Computed values

- Ca$_{4}$Cu$_{3}$In$_{2}$P$_{5}$ (space group P$\bar{6}$m2): DFT-HSE06 formation energy -0.87 eV/atom
- Ni5AlSe (space group P4/mmm): DFT-r2SCAN formation energy -0.28 eV/atom
- Ta$_{2}$NbCN$_{2}$ (space group Amm2): DFT-r2SCAN formation energy -1.05 eV/atom
- CdZn$_{7}$S$_{6}$Te$_{2}$ (space group P3m1): PBE+D3(BJ) (remark: doubtful: it includes the strain energy of another functional's geometry) formation energy -0.73 eV/atom
- Rb$_{2}$Sn$_{2}$O$_{3}$ (space group R$\bar{3}$m): DFT-r2SCAN formation energy -1.57 eV/atom
- Hf$_{4}$CN$_{3}$ (space group I4/mmm): DFT-PBEsol formation energy -1.79 eV/atom
- Ag₂PdI₆ (space group #162): r2SCAN+rVV10 formation energy -0.16 eV/atom
- KIr$_{2}$Ga$_{2}$ (space group I4/mmm): DFT-r2SCAN formation energy -0.21 eV/atom
- CsYZnSe3 (space group Cmcm): DFT-PBE formation energy -1.44 eV/atom
- ZnZrF6 (space group R-3), no spin: DFT-r2SCAN formation energy -3.48 eV/atom
- Th$_{3}$BeSi$_{3}$H$_{2}$ (space group P$\bar{6}$2m): DFT-r2SCAN formation energy -0.54 eV/atom
- Ga6As5N (space group P31m): PET-MAD-S 1.6 (machine-learned potential) formation energy -0.37 eV/atom
- CuBeAlSe$_{3}$ (space group C222), no spin: DFT-HSE06 formation energy -0.82 eV/atom
- YScSeS (space group R3m): DFT-PBE formation energy -1.83 eV/atom
- Ba₆AuInN₂ (space group #187): DFT-r2SCAN formation energy -0.60 eV/atom
- rock-salt tin telluride: DFT-PBE formation energy -0.29 eV/atom [experiment: formation enthalpy -61.2 kJ/mol (NaCl structure (B1), 298 K)]
- MnZrO$_{3}$ (space group R3c): r2SCAN+U formation energy -3.06 eV/atom
- CeRuB₄ (space group #65): DFT-r2SCAN formation energy -0.63 eV/atom
- NbMoS$_{4}$ (space group P$\bar{6}$m2): DFT-r2SCAN (remark: doubtful: it includes the strain energy of another functional's geometry) formation energy -1.09 eV/atom
- BaBiAlS4 (space group P21/c): r2SCAN+rVV10 formation energy -1.28 eV/atom
- chalcopyrite-ordered Ga$_{2}$SbAs: r2SCANh formation energy -0.35 eV/atom
- Cr2VSbO8 (space group Imm2): DFT-PBE formation energy -1.87 eV/atom
- La$_{2}$CrO$_{4}$ (space group I4/m): r2SCAN+U formation energy -3.16 eV/atom
- Hf$_{2}$CS MAX phase (space group P6$_{3}$/mmc): DFT-r2SCAN formation energy -1.51 eV/atom